Computed values

RbBe2PH2 [Cmcm] was studied in r²SCAN, where its E(VB) − E(VB−1) equals 0.23 eV.
gamma-Ca$_2$GeO$_4$ was studied in r²SCAN, where its E(VB) − E(VB−1) equals 0.00 eV.
Rb$_3$MgH$_5$ (rubidium magnesium hydride) [I4/mcm] was studied in r²SCAN, where its E(VB) − E(VB−1) equals 0.63 eV.
Pb2Bi2Se5 [P-3m1] was studied in r2SCAN+rVV10, where its E(VB) − E(VB−1) equals 0.27 eV.
Within r²SCAN, La$_2$TiS$_5$ (lanthanum titanium sulfide) [Pnma] is found to have an E(VB) − E(VB−1) of 0.20 eV.
Within r²SCAN, Ca$_2$O$_6$PbTe [R3] is found to have an E(VB) − E(VB−1) of 0.78 eV.
RbKGa$_2$F$_8$ (rubidium potassium gallium fluoride) [I-4] was studied in r²SCAN, where its E(VB) − E(VB−1) equals 0.00 eV.
Within r2SCAN+rVV10, CuLaS$_2$SrTe [Cmcm] is found to have an E(VB) − E(VB−1) of 0.06 eV.